Simulation summary

We ran DFT (r2SCAN) on the (100) surface of celestine (SrSO4) in #62 (top layer O, then Sr) and found that its surface energy is 0.70 J/m2.

We ran optPBE-vdW on the PdNi4Cu4 (001) surface in #139 (5.3-Å-thick slab) (remark: doubtful: it includes the strain energy of another functional's geometry) and found that its surface energy is 1.88 J/m2.